Calculations on CdSiTeO6 (space group P-31c, #163) with r²SCAN+SOC yield a valence spin splitting of 0.00 meV, a valence spin splitting coefficient α of 0.00 eV Å, a conduction spin splitting of 0.00 meV and a conduction spin splitting coefficient α of 0.00 eV Å.

With r²SCAN+SOC, we obtain for RhSbAs (space group P2_1/c, #14) a valence spin splitting of 0.00 meV, a valence spin splitting coefficient α of 0.00 eV Å, a conduction spin splitting of 0.00 meV and a conduction spin splitting coefficient α of 0.00 eV Å.

Calculations on C10H6O4 (space group Fdd2, #43) with r²SCAN+SOC yield a valence spin splitting of 0.00 meV and a conduction spin splitting of 0.00 meV.

Calculations on Ba2HOI (space group C2/m, #12) with r²SCAN+SOC yield a valence spin splitting of 0.00 meV, a valence spin splitting coefficient α of 0.00 eV Å, a conduction spin splitting of 0.00 meV and a conduction spin splitting coefficient α of 0.00 eV Å.

Calculations on Li2Rb2SiO4 (space group P-1, #2) with r²SCAN+SOC yield a valence spin splitting of 0.00 meV, a valence spin splitting coefficient α of 0.00 eV Å, a conduction spin splitting of 0.00 meV and a conduction spin splitting coefficient α of 0.00 eV Å.

Calculations on KRbCs2Br4 (space group P2/m, #10) with r²SCAN+SOC yield a valence spin splitting of 0.00 meV, a valence spin splitting coefficient α of 0.00 eV Å, a conduction spin splitting of 0.00 meV and a conduction spin splitting coefficient α of 0.00 eV Å.

With r²SCAN+SOC, we obtain for PbLi2SiSeS3 (space group Cm, #8) a valence spin splitting of 3 meV, a valence spin splitting coefficient α of 0.10 eV Å and a conduction spin splitting of 790 meV.

Calculations on Ga2CdI6 (space group R3, #146) with r²SCAN+SOC yield a valence spin splitting of 6 meV, a valence spin splitting coefficient α of 0.13 eV Å, a conduction spin splitting of 16 meV and a conduction spin splitting coefficient α of 0.30 eV Å.